DFT results

Sn₃Ce (Pm3̄m, No. 221) was studied in r²SCAN, where its real relative permittivity (n² − k²) at 633 nm equals -15 and its ε2 at 633 nm equals 27. Au₇Ca₂Ge₂ (C2/m, No. 12) was studied in r²SCAN, where its real relative permittivity (n² − k²) at 633 nm equals -11 and its ε2 at 633 nm equals 16.